DFT results

Calculations on LaYPSe in R3m with r2SCAN+rVV10 yield a V_zz(P) of 0.41 ×10²¹ V/m², a η of the EFG at P of 0.00, a V_zz(Se) of -0.61 ×10²¹ V/m² and a η of the EFG at Se of 0.00. Calculations on Sc5PdAu4 in P4/mmm with r2SCAN meta-GGA yield a V_zz(Pd) of -0.04 ×10²¹ V/m². Calculations on CsCdTiCl6 in C2 with r2SCAN+U+rVV10 yield a V_zz(Ti) of 9.02 ×10²¹ V/m², a η of the EFG at Ti of 0.26, a modulus of the titanium nuclear quadrupole coupling e²Qq/h of 53.9 MHz and a Ti NQR frequency ν_NQR (highest line) of 11.5 MHz. With r2SCAN meta-GGA, we obtain for HfZrTi2N4 in P2/m a V_zz(Hf) of -1.47 ×10²¹ V/m², a η of the EFG at Hf of 0.64, a modulus of the hafnium nuclear quadrupole coupling e²Qq/h of 120 MHz, a Hf NQR frequency ν_NQR (highest line) of 24.6 MHz, a V_zz(Zr) of 0.43 ×10²¹ V/m² and a η of the EFG at Zr of 0.89.